Simulation summary

We ran DFT (r2SCAN) on MgAl2ZrO6 (space group #123) and found that its cell volume is 94.87 Å³, its number of atoms in the cell is 10 and its volume per atom is 9.487 Å³.

We ran DFT (r2SCAN) on Ba8RhIn2 (space group #12) and found that its volume of the unit cell is 946.9 Å³ and its number of atoms in the cell is 22.

We ran DFT (r2SCAN) on Sc3Te2Se2 (space group #12) and found that its unit cell volume is 360.2 Å³ and its number of formula units Z is 2.

When Cs3Cu3Sb2O8 (space group #166) is calculated with DFT (r2SCAN), the cell volume V (hexagonal axes) is 1020 Å³ and the number of formula units Z is 3.